1. nickel orthovanadate (Ni3V2O8) (space group Cmce, No. 64), ion: Cu, by: interstitial, directions: 1: r2SCAN+U (on a learned potential's structures, which DFT didn't relax again where its forces were small, with any size correction from that potential's own relaxations) migration energy Em of Cu_i along the easiest route 0.72 eV